First-principles data

DFT (LDA) gives tetragonal Ti2CrIr2NiIn2 (P-4m2, no. 115) (remark: without LO-TO splitting) a top zone-centre optical mode of 261 cm⁻¹.
DFT-r2SCAN gives Fe3Ga (Immm) (+2% uniaxial strain along [010]) (remark: without LO-TO splitting) a top zone-centre optical mode of 292 cm⁻¹.
DFT-HSE06 predicts that cubic Ta-Ni compound TaNi5 (F-43m, no. 216) (remark: without LO-TO splitting) has a top zone-centre optical mode of 457 cm⁻¹.
DFT-PBEsol gives rhombohedral vanadium niobium molybdenum phosphide (VNbMoP3) (R3, no. 146) (remark: without LO-TO splitting) a top zone-centre optical mode of 420 cm⁻¹.
DFT-PBEsol gives Au5Al (Pmmn) (remark: without LO-TO splitting) a top zone-centre optical mode of 268 cm⁻¹.
DFT-PBEsol gives monoclinic AlNO4 (P21, no. 4) (remark: without LO-TO splitting) a top zone-centre optical mode of 1064 cm⁻¹.
DFT-PBEsol predicts that Sn3Ge4C (P3m1) (+2% uniaxial strain along [0001]) (remark: without LO-TO splitting) has a top zone-centre optical mode of 547 cm⁻¹.
DFT-HSE06 predicts that TaMo5 (Cmmm) (+2% biaxial strain in the (001) plane) (remark: without LO-TO splitting) has a top zone-centre optical mode of 278 cm⁻¹.